With r2SCAN, we obtain for rhombohedral Ga5N3P2 [R3m] (ε_biax = +1.5% in the (0001) plane) a DOS within ~0.2 eV of E_F of 0.041 states/eV per atom, an E_strain of 5.307 meV/atom and a direction-averaged in-plane stress σ_ip (positive for tension) of 3.816 GPa.
With r2SCAN, we obtain for an orthorhombic TaMn2B4(110) slab [Immm] a workfunction of 4.48 eV.
With PBEsol, we obtain for Zn7S5Se2 [C2/m] (remark: without LO-TO splitting) a top zone-centre optical mode of 273 cm⁻¹.
Calculations on the (100) surface of Hg3SSe2 [Cmc21] (6.4 Å film) with HLE17 yield a surface EA of 5.41 eV.
With r2SCAN, we obtain for tetragonal Ti5VRu4 [P4/mmm] an elastic constant C11 of 375 GPa, an elastic constant C12 of 93.3 GPa, an elastic constant C13 of 111 GPa, an elastic constant C33 of 369 GPa, an elastic constant C44 of 88.8 GPa and an elastic constant C66 of 86.4 GPa.
With r2SCAN, we obtain for orthorhombic MgZn2O3 [Imm2] (300 K) a median mean free path of heat-carrying phonons of 120 nm, a median heat-carrier speed of 3.5 km s⁻¹ and a median lifetime of the phonons responsible for heat conduction of 31 ps.
With r2SCAN+rVV10, we obtain for a-AlMgTaOx (Al:Mg:Ta = 80:14:6) (remark: a learned potential made the glass) a minimum thermal conductivity at room temperature (Cahill-Pohl model) of 1.3 W m-1 K-1, a high-temperature limit of the Cahill-Pohl minimum thermal conductivity of 1.7 W m-1 K-1, a longitudinal sound velocity of 7.05 km s⁻¹ and a transverse sound speed c_T of 3.87 km s⁻¹.
Calculations on tetragonal dicesium disulfide [P41212] with r2SCAN+rVV10 yield an electron mass m* in the basal (ab) plane of 2.0 m_e and a m_e* along c of 2.6 m_e.
Calculations on GaS on BiBrTe with r2SCAN+rVV10 yield an interlayer binding energy of 11.81 meV Å⁻² and a d_interlayer of 3.645 Å.
Calculations on Mg5S3SeTe [Imm2] (+4.5% shear strain between [100] and [010]) with r2SCAN yield a low-frequency dielectric constant of 6.7.
With r2SCAN+rVV10 and r2SCAN, we obtain for LiC5H3O4N2·H2O [P1] a maximum longitudinal piezoelectric coefficient e_33* of 0.51 C/m², a maximum longitudinal piezoelectric coefficient d_33* of 10.5 pC/N, a maximum shear piezoelectric coefficient d of 18.0 pC/N, a magnitude of the piezoelectric charge constant under hydrostatic pressure of 4.7 pC/N, a largest longitudinal open-circuit electric field per unit uniaxial stress of 283 mV m/N and a square of the maximum thickness-mode electromechanical coupling factor of 6.9 %.
With r2SCAN, we obtain for HfPtAu2 [Pmmn] a Hf 5d projected DOS at the Fermi level (states/eV per Hf atom) of 0.52, a Pt 5d projected DOS at the Fermi level (states/eV per Pt atom) of 0.15 and an Au 5d projected DOS at the Fermi level (states/eV per Au atom) of 0.12.